| compound | space group | method | result |
|---|---|---|---|
| NbCuZnAl | Pmmm | r²SCAN | conventional cell volume (Z = 1) 58.32 Å³ |
| Y$_5$CoGa$_2$ | Pbam | r²SCAN | volume of the conventional unit cell (Z = 2) 394.1 Å³; volume per atom 24.63 Å³ |
| TiAlB4 | Immm | r²SCAN | conventional cell volume 101.9 Å³; number of formula units Z 2 |
| Ge | Pm-3n | GGA-PBEsol | volume of the unit cell 150.5 Å³; number of atoms in the cell 8; volume per atom 18.81 Å³ |
| Li$_2$MnFeO$_4$ | P2 | PET-OMat-S (machine-learned potential) | unit cell volume (Z = 1) 75.71 Å³ |
| calcite-type chromium borate | - | r²SCAN | cell volume V (hexagonal axes) 259.2 Å³; number of formula units Z 6 |
| LaAu$_2$ | Imma | MACE-MPA-0 (machine-learned potential) | unit-cell volume 291.6 Å³; number of atoms in the cell 12; volume per atom 24.30 Å³ |
| CuBS$_2$ | R3m | GGA-PBE | volume of the conventional unit cell (hexagonal axes, 12 atoms) 179.3 Å³ |
| Li$_2$Mg$_2$InGaO$_6$ | C2 | GGA-PBEsol | volume of the conventional unit cell 229.4 Å³; number of formula units Z 2 |
| L12 NbCo3 | Pm-3m | r²SCAN | volume of the unit cell 46.72 Å³; number of atoms in the cell 4 |
| η-AuSn$_4$ | Ccce | PET-OMat-S (machine-learned potential) | unit cell volume 528.8 Å³; number of atoms in the cell 20 |
| InAsO4 | I-4 | r2SCAN+rVV10 | cell volume 207.6 Å³; number of atoms in the cell 12 |